Computed values

Crystal, Space group, Method, Volume of the conventional unit cell [Å³], Number of atoms in the cell
orthorhombic Sb₂Te₂S, Pnma, r2SCAN+rVV10, 636.2, 20
orthorhombic Li₂Ge₄O₉, Pca2₁, HSE06, 691.7, 60